DFT results

| formula | symmetry | method | result |
|---|---|---|---|
| AgSbSe2 | #15 | r²SCAN+rVV10 shifted to the HSE06 gap | b-axis refractive index at 589 nm 4.62; refractive index at 589 nm in a direction 13° from the a axis 4.71; refractive index at 589 nm at 20° to the c axis 6.96 |
| Rb2MgH2F2 | #139 | r²SCAN shifted to the HSE06 gap | index of refraction at 589 nm for light polarized perpendicular to the c-axis 1.61; real part of the refractive index for E ∥ c at 589 nm 1.57 |
| KNaBi2Cl8 | #10 | r²SCAN shifted to the HSE06 gap+SOC | refractive index at 589 nm in a direction 35° from the a axis 1.95; b-axis refractive index at 589 nm 2.08; refractive index at 589 nm at 38° to the c axis 2.13 |
| RaCoOsO6 | #149 | r²SCAN+U shifted to the HSE06 gap | index of refraction at 589 nm for light polarized perpendicular to the c-axis 2.90; real part of the refractive index for E ∥ c at 589 nm 2.61 |
| PbUNbO6 | #163 | r²SCAN+U shifted to the HSE06 gap | index of refraction at 589 nm for light polarized perpendicular to the c-axis 2.29; real part of the refractive index for E ∥ c at 589 nm 2.13 |
| La2MoO6 | #15 | r²SCAN shifted to the HSE06 gap | b-axis refractive index at 589 nm 2.13; refractive index at 589 nm at 9° to the c axis 2.17; refractive index nearly perpendicular to (100) at a wavelength of 589 nm 2.22 |
| C22H36N2O8S2 | #2 | r²SCAN+rVV10 shifted to the HSE06 gap | refractive index at 589 nm at 53° to the c axis 1.57; RI at 589 nm (vibration direction 36° from b) 1.73; refractive index at 589 nm at 38° to the c axis 1.89 |
| CdZnSeS | #156 | r²SCAN shifted to the HSE06 gap | index of refraction at 589 nm for light polarized perpendicular to the c-axis 2.55; real part of the refractive index for E ∥ c at 589 nm 2.56 |
| Sr2SnSe4 | #11 | r²SCAN+rVV10 shifted to the HSE06 gap | refractive index at 589 nm in a direction 4° from the a axis 2.56; index of refraction at 589 nm almost perpendicular to the ab-plane 2.60; b-axis refractive index at 589 nm 2.68 |
| olivine-type Na2ZnCl4 | - | r²SCAN shifted to the HSE06 gap | refractive index n along [100] at λ = 589 nm 1.62; b-axis refractive index at 589 nm 1.62; real part of the refractive index for E ∥ c at 589 nm 1.64 |
| AgMg2AlSe4 | #121 | r²SCAN+rVV10 shifted to the HSE06 gap | index of refraction at 589 nm for light polarized perpendicular to the c-axis 2.38; real part of the refractive index for E ∥ c at 589 nm 2.33 |
| C9H16O4 | P-1 | r²SCAN+rVV10 shifted to the HSE06 gap | refractive index at 589 nm in a direction 47° from the a axis 1.55; RI at 589 nm (vibration direction 47° from b) 1.61; refractive index at 589 nm at 37° to the c axis 1.64 |